We ran PBEsol+SOC on Al4Co3Mn [P4/mmm, no. 123] and found that its total spin moment is 1.77 μB per formula unit.
We ran HSE06+D3 on BaZnPF [P4/nmm] and found that its total spin moment is 0.00 μB per formula unit.